| Compound | Symmetry | System | Functional | Binding energy for single-B insertion [eV] | Relaxation volume Ω$_{rel}$ of an interstitial boron atom [Å³] | Change in total magnetic moment of the cell on adding one B atom [μB] |
|---|---|---|---|---|---|---|
| Ni$_{25}$Si$_9$ | P$\bar{3}$, trigonal | B$_{\mathrm{i}}$ defect | DFT-r2SCAN | -0.15 | 4.8 | 0.00 |